Calculated properties

PRhSm in I4_1md by r²SCAN -> density 8.19 g/cm3, decomposition energy (negative if stable) -4 meV atom⁻¹, N(EF) 0.46 per eV per atom
B4NbW5 in Pmm2, nonmagnetic calculation by r²SCAN -> density 15.02 g/cm3, cohesive energy per atom 7.48 eV per atom, N(EF) 0.415 per eV per atom
C36F6NaRb5 in Pm, nonmagnetic calculation by r2SCAN+rVV10 -> density 2.87 g/cm3, cohesive energy per atom 6.70 eV per atom
Pt8Tc in I4/mmm by r²SCAN -> density 20.12 g/cm3, decomposition energy (negative if stable) 6 meV atom⁻¹, cohesive energy per atom 5.82 eV per atom, N(EF) 1.30 per eV per atom
H4N2Si in Cmc2_1 by r2SCAN+rVV10 -> density 1.59 g/cm3, decomposition energy (negative if stable) 204 meV atom⁻¹, cohesive energy per atom 3.78 eV per atom
MgWO4 in F-43m by GGA-PBE -> density 2.81 g/cm3, cohesive energy per atom 6.17 eV per atom [experimental value: MgWO4 (P2/c): density 6.89 g/cm³]
SrCu2As2 in I4/mmm by r²SCAN -> density 6.31 g/cm3, decomposition energy (negative if stable) 191 meV atom⁻¹, cohesive energy per atom 3.48 eV per atom, N(EF) 0.39 per eV per atom
B2FeH2O5 in Cm by r2SCAN+U -> density 3.23 g/cm3, decomposition energy (negative if stable) 0 meV atom⁻¹
Ba2SnTe3 in P-3m1 by r2SCAN+rVV10 -> density 5.45 g/cm3, decomposition energy (negative if stable) 55 meV atom⁻¹, cohesive energy per atom 4.02 eV per atom
Hg4Pd in Im-3m by r2SCAN+rVV10 -> density 12.48 g/cm3, decomposition energy (negative if stable) -14 meV atom⁻¹, cohesive energy per atom 1.60 eV per atom, N(EF) 0.23 per eV per atom
AsEuGeIr2 in I4mm by r²SCAN -> density 12.27 g/cm3, cohesive energy per atom 5.37 eV per atom, N(EF) 0.45 per eV per atom
MnP-type PdSn by GGA-PBEsol -> density 9.86 g/cm3, N(EF) 0.24 per eV per atom
anatase-type zirconium(IV) oxide by r²SCAN -> density 4.75 g/cm3, decomposition energy (negative if stable) 48 meV atom⁻¹, cohesive energy per atom 7.48 eV per atom [experimental value: ZrO2 (monoclinic, P21/c): density 5.65 g/cm³; ZrO2 (phase not stated): cohesive energy 7.7 eV per atom (heat of atomization, solid oxide)]
distorted rutile molybdenum(IV) oxide by r2SCAN+rVV10 -> density 6.51 g/cm3, cohesive energy per atom 6.06 eV per atom, N(EF) 0.158 per eV per atom [experimental value: density 6.47 g/cm³ (given as specific gravity), cohesive energy 6.03 eV per atom (heats of formation)]
CuAlS2 (copper aluminium disulphide) in P-4m2 by r²SCAN -> density 3.50 g/cm3, decomposition energy (negative if stable) 13 meV atom⁻¹, cohesive energy per atom 4.31 eV per atom [experimental value: CuAlS2 (chalcopyrite, I-42d): density 3.47 g/cm³]
Pd9In in I4/mmm by GGA-PBE -> density 10.85 g/cm3, decomposition energy (negative if stable) 126 meV atom⁻¹, cohesive energy per atom 3.64 eV per atom, N(EF) 1.28 per eV per atom
MnFeO2(OH)2 in Fdd2 by PBE+U -> density 4.22 g/cm3
AuBaK3Mg in P4/nmm by r²SCAN -> density 2.48 g/cm3, decomposition energy (negative if stable) 5 meV atom⁻¹, cohesive energy per atom 1.91 eV per atom, N(EF) 0.69 per eV per atom
NaTl-type GaLi by GGA-PBEsol -> density 4.373 g/cm3
LiZnIn in Pmma by r²SCAN -> density 5.78 g/cm3, decomposition energy (negative if stable) 58 meV atom⁻¹, cohesive energy per atom 2.03 eV per atom, N(EF) 0.26 per eV per atom
Na2LiPO4 in Pmn21 by r²SCAN -> density 2.53 g/cm3, decomposition energy (negative if stable) 42 meV atom⁻¹, cohesive energy per atom 4.72 eV per atom
AgCsF6 in R-3 by r2SCAN+rVV10 -> density 4.45 g/cm3, decomposition energy (negative if stable) -39 meV atom⁻¹, cohesive energy per atom 2.72 eV per atom
CsCl-type CaPd in Pm-3m by GGA-PBEsol -> density 5.850 g/cm3, mean NN distance 3.000 Å, unit-cell parameter a 3.464 Å, mean bond length between the Pd site and its 8 nearest neighbours 3.000 Å [experimental value: a = 3.518 Å (cP2)]
Ir6TmW in Fm-3m by r²SCAN -> density 20.77 g/cm3, N(EF) 0.437 per eV per atom